DFT results

## LaCO (space group C2/m)
DFT (r2SCAN) results
electronic permittivity by r2SCAN: 4.37

## BiAsO3 (space group P21/c)
DFT (r2SCAN) results
electronic permittivity by r2SCAN: 4.72